Calculated properties

Calculations on tetragonal Sr$_2$Ti$_2$Sb$_2$OF$_2$ (space group I4/mmm, tetragonal) with r2SCAN meta-GGA yield a compression modulus of 72 GPa.
Calculations on orthorhombic RbHo$_2$Cu$_3$S$_5$ (space group Cmcm, orthorhombic) with r2SCAN meta-GGA yield a compression modulus of 60 GPa.
Calculations on tetragonal CaRhP (space group I4$_1$md, tetragonal) with r2SCAN meta-GGA yield a compression modulus of 108 GPa.
Calculations on monoclinic K$_2$AuCuSe$_2$ (space group C2/m, monoclinic) with GGA-PBEsol yield a compression modulus of 18 GPa.
With r2SCAN meta-GGA, we obtain for monoclinic TaPd$_8$Au$_2$ (space group C2/m, monoclinic) a compression modulus of 186 GPa.
With PET-MAD-S 1.6 (machine-learned potential), we obtain for tetragonal Y$_4$Au$_3$Cd (space group P4/mmm, tetragonal) a compression modulus of 77 GPa.
With r2SCAN meta-GGA, we obtain for monoclinic La$_6$Ir$_2$PtAu$_3$ (space group C2/m, monoclinic) a compression modulus of 66 GPa.
With r2SCAN meta-GGA, we obtain for orthorhombic SrCaZnAsP (space group Cmc2$_1$, orthorhombic) a compression modulus of 52 GPa.